Computed values

## C11H14ClN3O (space group P21)
r²SCAN+rVV10 results
E_above_hull: 136 meV atom⁻¹
E_coh per atom: 4.77 eV atom⁻¹
ρ_calc: 1.47 g/cm³

## tetragonal Ag1 Ba4 Mg1 (space group P4/mmm, tetragonal)
r2SCAN results
logarithmic volume derivative of the magnetic moment: 1.47

## orthorhombic Be2 N3 P1 (space group Cmc2₁, orthorhombic), -0.75% uniaxial strain along [001]
r2SCAN results
total (electronic + ionic) dielectric constant: 8.6

## Ca2AlRhO6 (space group C2/m)
r2SCAN results
worst-axis ρ_0λ: 35.5 ×10⁻¹⁶ Ω m²
spin polarization P of the electric current: -100 %

## orthorhombic Si6 V2 W1 (space group C222, orthorhombic)
r2SCAN results
C44: 162 GPa
C55: 160 GPa
C66: 175 GPa

## triclinic C₁₇H₁₀FN₃O₂ (space group P1̄, triclinic)
r²SCAN+rVV10 results
average C Bader charge: 0.22 e
average H Bader charge: 0.10 e
average O Bader charge: -1.19 e
average N Bader charge: -0.54 e
average F Bader charge: -0.70 e

## monoclinic Pt5 Sc6 Sn1 (space group P2/m, monoclinic)
r2SCAN results
DOS at the Fermi level: 0.51 per eV per atom

## Sr2Pd2Ge (space group C2/c)
r2SCAN results
L*: 79
CIELAB a*: -1
colour coordinate b*: 8
metric chroma C*_ab: 8